## VNi₂Pd (space group I4/mmm)
r²SCAN + SOC results
orbital moments (spins along [110], V): -0.008 μB
orbital moments (spins along [110], Pd): 0.005 μB
orbital moments (spins along c, Pd): 0.002 μB